Calculated properties

When C₃H₅KN₂O₅ [Pnnm, No. 58] is calculated with r²SCAN+rVV10 shifted to the HSE06 gap, the refractive index at long wavelengths is 1.60, the electronic permittivity is 2.55, the refractive index at 589 nm is 1.62, the birefringence at long wavelengths is 0.312, the birefringence at 589 nm is 0.333 and the Abbe number is 46.